Computed values

Q: What does r2SCAN meta-GGA give for YAg8Al4 [I4/mmm, #139]?
A: The spectral reflectance R(λ) at 450 nm is 54 %, the spectral reflectance R(λ) at 550 nm is 55 %, the spectral reflectance R(λ) at 633 nm is 67 % and the spectral reflectance R(λ) at 650 nm is 68 %.

Q: What does r2SCAN meta-GGA give for the C(O)–C(O) center in alpha-Al2O3 (remark: a level of C_O–C_O may be missing)?
A: The binding energy of the complex for C(O) (q = 0) + C(O) (q = +2) → (C(O)-C(O)) (q = +2) (energy released on pairing) is 5.81 eV, the binding energy of the complex for C(O) (q = 0) + C(O) (q = +1) → (C(O)-C(O)) (q = +1) (energy released on pairing) is 4.89 eV, the binding energy of the complex for C(O) (q = 0) + C(O) (q = 0) → (C(O)-C(O)) (q = 0) (energy released on pairing) is 3.48 eV, the binding energy of the complex for C(O) (q = -1) + C(O) (q = 0) → (C(O)-C(O)) (q = -1) (energy released on pairing) is 2.45 eV and the binding energy of the complex for C(O) (q = -1) + C(O) (q = -1) → (C(O)-C(O)) (q = -2) (energy released on pairing) is 0.91 eV.

Q: What does r2SCAN meta-GGA give for TiVCAs [P-6m2, #187]?
A: The ρλ product along the least favorable axis is 28.4 ×10⁻¹⁶ Ω m².

Q: What does r2SCAN meta-GGA give for La2Mg3Zn3Ge3 [P-62m, #189]?
A: The reflectance dip wavelength is 420 nm and the reflectance at the dip minimum is 53 %.

Task: estimate the r²SCAN+U shifted to the HSE06 gap result for CaFe2O4-type CaCo2O4.
Answer: index of refraction for a-polarized light (589 nm) 2.41, index of refraction along b at a wavelength of 589 nm 2.47 and refractive index along the c axis at 589 nm 2.43

Task: estimate the r2SCAN meta-GGA result for BaSrRh2Sn2 [P4mm, #99].
Answer: spectral reflectance R(λ) at 450 nm 44 %, spectral reflectance R(λ) at 550 nm 41 %, spectral reflectance R(λ) at 633 nm 52 % and spectral reflectance R(λ) at 650 nm 53 %

Q: What does r2SCAN meta-GGA give for the (100) surface of SnAs [I4mm] (9.9 Å film)?
A: The average nearest-neighbour interatomic distance is 2.688 Å, the separation of the film's two opposite outermost atomic planes is 7.835 Å and the shortest interatomic distance d_min is 2.666 Å.

Task: estimate the r2SCAN meta-GGA result for a ZrIrSn(10-10) slab [P-62m, #189] (terminated by Zr over Ir).
Answer: γ_surf 1.7 J/m^2